With r²SCAN, we obtain for AlZnCu₂S₄ (space group I4̄2m) a V_zz(S) of 1.74 ×10²¹ V/m², a η of the EFG at S of 0.27, a S NQCC (absolute value) of 2.92 MHz and a position of the highest-frequency peak in the sulfur NQR spectrum of 1.48 MHz.
With r²SCAN+U, we obtain for spinel Mn₃ZnLi₂O₈ a hydrostatic pressure coefficient of the energy gap of 14.3 meV/GPa, a calculated bandgap volume deformation potential α_V of -2.04 eV, a calculated direct band gap deformation potential ∂E_g,dir/∂ln V of -2.05 eV, a slope of ln(magnetic moment) vs. ln(volume) of 0.33 and a bulk modulus −V(∂P/∂V) of 142 GPa.
With HSE06+BSE, we obtain for silver nitrate (space group R3̄c) a lowest direct exciton binding energy of 1.856 eV and a photon energy of the first optically allowed exciton resonance of 2.978 eV.
With HSE, we obtain for ZnBeSi₂As₄ (space group I4̄2m) an a-axis lattice thermal conductivity at 300 K (BTE, HSE06) of 45.58 W/mK, a HSE06-BTE κ_l ∥ b at 300 K of 45.58 W/mK, a κ_L,c (300 K, BTE, HSE06) of 36.59 W/mK, a HSE06 BTE mean free path Λ_50 at 50% thermal conductivity accumulation at 300 K of 435.6 nm, an average lattice thermal conductivity without isotope scattering at 300 K from the Boltzmann transport equation using HSE06 of 44.95 W/mK and a four-phonon scattering fraction for heat-carrying phonons at 300 K (BTE, HSE06) of 8.5 %.